{"compound": "SrNb2V2O11", "space_group": "No. 8", "system": "conduction electrons", "method": "r2SCAN+SOC", "Seebeck coefficient at 900 K and a carrier concentration of 1e+18 cm⁻³ [uV/K]": -757, "Seebeck coefficient at 900 K and a carrier concentration of 1e+19 cm⁻³ [uV/K]": -559, "Seebeck coefficient at 900 K and a carrier concentration of 1e+20 cm⁻³ [uV/K]": -364, "Seebeck coefficient at 900 K and a carrier concentration of 1e+21 cm⁻³ [uV/K]": -186}
{"compound": "BaBi2Se4", "space_group": "No. 63", "system": "conduction electrons", "method": "r2SCAN+SOC", "remark": "The undoped crystal's own electrons and holes change the coefficient by 10 μV/K or more up to 10¹⁸ per cm³ at 600 K and up to 10¹⁹ at 900 K, and the second set's often at heavier doping and lower temperature too. Those values hang on the gap, and on giving electrons and holes the same relaxation time. r2SCAN usually makes a gap too narrow. HSE06 gives these bands a gap of 0.38 eV", "Seebeck coefficient at 900 K and a carrier concentration of 1e+18 cm⁻³ [uV/K]": -126, "Seebeck coefficient at 900 K and a carrier concentration of 1e+19 cm⁻³ [uV/K]": -153, "Seebeck coefficient at 900 K and a carrier concentration of 1e+20 cm⁻³ [uV/K]": -118}
{"compound": "BeP2", "space_group": "C2/c", "system": "electrons", "method": "HSE06+SOC", "Seebeck coefficient at 900 K and a carrier concentration of 1e+18 cm⁻³ [uV/K]": -685, "Seebeck coefficient at 900 K and a carrier concentration of 1e+19 cm⁻³ [uV/K]": -487, "Seebeck coefficient at 900 K and a carrier concentration of 1e+20 cm⁻³ [uV/K]": -293, "Seebeck coefficient at 900 K and a carrier concentration of 1e+21 cm⁻³ [uV/K]": -124}